CdRhF₅ (space group C2/c)
functional: r²SCAN shifted to the HSE06 gap
refractive index at long wavelengths: 1.67
electronic permittivity: 2.79
refractive index at 589 nm: 1.70
birefringence at long wavelengths: 0.043
birefringence at 589 nm: 0.067
Abbe number: 26

CaPb2S3 (space group Immm)
functional: r²SCAN+rVV10 shifted to the HSE06 gap
refractive index at long wavelengths: 3.03
electronic permittivity: 9.17
refractive index at 589 nm: 3.60
birefringence at long wavelengths: 0.260
birefringence at 589 nm: 0.749
onset of direct absorption at 1 per μm: 2.04 eV

Li3Sc3GeS8 (space group R-3m)
functional: r²SCAN shifted to the HSE06 gap
refractive index at long wavelengths: 2.58
electronic permittivity: 6.68
refractive index at 589 nm: 2.73
birefringence at long wavelengths: 0.249
birefringence at 589 nm: 0.350
onset of direct absorption at 1 per μm: 1.05 eV

GdYH₂I₄ (space group P6̄m2)
functional: r²SCAN+rVV10 shifted to the HSE06 gap
refractive index at long wavelengths: 2.23
electronic permittivity: 4.98
refractive index at 589 nm: 2.31
birefringence at long wavelengths: 0.017
birefringence at 589 nm: 0.025
Abbe number: 21

NbMn₂P₁₂ (space group C2/c)
functional: r²SCAN shifted to the HSE06 gap
refractive index at long wavelengths: 4.05
electronic permittivity: 16.4
refractive index at 589 nm: 4.28
birefringence at long wavelengths: 0.097
birefringence at 589 nm: 0.122
onset of direct absorption at 1 per μm: 1.25 eV

La₂SbS₅Br (space group Pnma)
functional: r²SCAN shifted to the HSE06 gap
refractive index at long wavelengths: 2.76
electronic permittivity: 7.64
refractive index at 589 nm: 3.47
birefringence at long wavelengths: 0.603
birefringence at 589 nm: 1.869
onset of direct absorption at 1 per μm: 2.19 eV

K₂LiTbCl₆ (space group P2₁/c)
functional: r²SCAN+rVV10 shifted to the HSE06 gap
refractive index at long wavelengths: 1.68
electronic permittivity: 2.84
refractive index at 589 nm: 1.71
birefringence at long wavelengths: 0.003
birefringence at 589 nm: 0.004
Abbe number: 44

Hf2CoRhBi2 (space group Pm)
functional: r²SCAN shifted to the HSE06 gap
refractive index at long wavelengths: 4.20
electronic permittivity: 17.6
refractive index at 589 nm: 5.37
birefringence at long wavelengths: 0.007
birefringence at 589 nm: 0.076
onset of direct absorption at 1 per μm: 1.15 eV